orthorhombic Al₃As₃GaSb (Pmm2, No. 25) by PET-MAD-S 1.6 (machine-learned potential) -> volume of the conventional unit cell (8 atoms) 194.9 Å³
hexagonal MoSSe (P-6m2, No. 187) by optB88-vdW -> cell volume 120.0 Å³, number of formula units Z 2, volume per atom 20.00 Å³